{"formula": "cubic inverse perovskite Sr3GeO", "xc": "HISS+SOC", "unit cell volume (Z = 1) [Å³]": 127.3}
{"formula": "Ti5Au", "sg": "Cmmm", "xc": "r²SCAN", "unit cell volume (Z = 2) [Å³]": 203.5}
{"formula": "Sr3ZnGe2O8", "sg": "P-3m1", "xc": "r²SCAN", "unit cell volume (14 atoms) [Å³]": 190.4}
{"formula": "PtHf4N3", "sg": "P63/mmc", "xc": "PBEsol", "unit cell volume [Å³]": 210.4, "number of formula units Z": 2}
{"formula": "Li4InAsO6", "sg": "C2", "xc": "r²SCAN", "unit cell volume [Å³]": 225.6, "number of atoms in the cell": 24, "volume per atom [Å³]": 9.400}
{"formula": "MgBeZn4S6", "sg": "P3m1", "xc": "PBEsol+U", "unit cell volume [Å³]": 219.8, "number of formula units Z": 1}
{"formula": "lanthanum yttrium oxide", "sg": "R-3", "xc": "r²SCAN", "unit cell volume (hexagonal axes) [Å³]": 481.5, "number of atoms in the cell": 30, "volume per atom [Å³]": 16.05}
{"formula": "Ba2CdH6", "sg": "P-3m1", "xc": "PBEsol", "unit cell volume (Z = 1) [Å³]": 124.8}
{"formula": "Y2Cd3Si", "sg": "Pmc21", "xc": "r²SCAN", "unit cell volume [Å³]": 277.4, "number of formula units Z": 2}
{"formula": "orthorhombic scandium tungstate", "xc": "r2SCANh", "unit cell volume [Å³]": 1244, "number of atoms in the cell": 68}
{"formula": "Ti2TcRu", "sg": "Fm-3m", "xc": "r²SCAN", "unit cell volume (16 atoms) [Å³]": 233.0}
{"formula": "ScMg3Pt3", "sg": "Cmmm", "xc": "r²SCAN", "unit cell volume [Å³]": 509.0, "number of atoms in the cell": 28, "volume per atom [Å³]": 18.18}
{"formula": "Y3Al2BN6", "sg": "P3m1", "xc": "PBE", "unit cell volume (12 atoms) [Å³]": 165.5}
{"formula": "InLiO", "sg": "P4/mmm", "xc": "r²SCAN", "unit cell volume (3 atoms) [Å³]": 39.76}
{"formula": "Nb5Se4", "sg": "I4/m", "xc": "PBEsol", "unit cell volume [Å³]": 330.2, "number of atoms in the cell": 18}
{"formula": "Nd3O3(PO4)", "sg": "C2/m", "xc": "r²SCAN", "unit cell volume [Å³]": 2025, "number of atoms in the cell": 132}
{"formula": "Na2TeCl4I2", "sg": "I4/m", "xc": "PBEsol", "unit cell volume (18 atoms) [Å³]": 584.6, "volume per atom [Å³]": 32.48}
{"formula": "K2PtCl6-type Rb2WCl6", "xc": "r²SCAN", "unit cell volume (Z = 4) [Å³]": 986.0}
{"formula": "Na2AlNbO5", "sg": "Ima2", "xc": "r²SCAN", "unit cell volume (36 atoms) [Å³]": 434.2}
{"formula": "Mg2ZnAl2", "sg": "P2/m", "xc": "HSE06", "remark": "doubtful", "unit cell volume [Å³]": 93.68, "number of atoms in the cell": 5}
{"formula": "MgNi3P2", "sg": "C2/m", "xc": "PBEsol", "unit cell volume (Z = 6) [Å³]": 444.6}
{"formula": "A15 Nb3Au", "xc": "MACE-MPA-0 (machine-learned potential)", "unit cell volume (8 atoms) [Å³]": 142.4}
{"formula": "KScTe4", "sg": "P4/nbm", "xc": "PBEsol", "unit cell volume [Å³]": 373.0, "number of formula units Z": 2, "volume per atom [Å³]": 31.08}
{"formula": "Sc3TiN4", "sg": "Cmmm", "xc": "r²SCAN", "unit cell volume (Z = 2) [Å³]": 172.6, "volume per atom [Å³]": 10.79}
{"formula": "orthorhombic calcium zirconium oxide", "sg": "Pnma", "xc": "r²SCAN", "unit cell volume (20 atoms) [Å³]": 258.0}
{"formula": "MgZnCdHgTe4", "sg": "I-4", "xc": "SCAN+rVV10", "unit cell volume [Å³]": 515.8, "number of formula units Z": 2}
{"formula": "AlRu2MoN4", "sg": "P3m1", "xc": "r²SCAN", "unit cell volume [Å³]": 82.91, "number of atoms in the cell": 8}
{"formula": "AgTi7", "sg": "Fm-3m", "xc": "vdW-DF", "unit cell volume [Å³]": 572.1, "number of atoms in the cell": 32}
{"formula": "Ta2AlC MAX phase", "sg": "P63/mmc", "xc": "r²SCAN", "unit cell volume (8 atoms) [Å³]": 114.1, "volume per atom [Å³]": 14.26}
{"formula": "cadmium selenite", "sg": "Pnma", "xc": "PBE", "unit cell volume [Å³]": 248.5, "number of formula units Z": 4}
{"formula": "Ti5Ta2Si2N10", "sg": "P-3m1", "xc": "r²SCAN", "unit cell volume (19 atoms) [Å³]": 192.1, "volume per atom [Å³]": 10.11}
{"formula": "GeTc2O6", "sg": "P-31m", "xc": "r²SCAN", "unit cell volume (Z = 1) [Å³]": 89.01}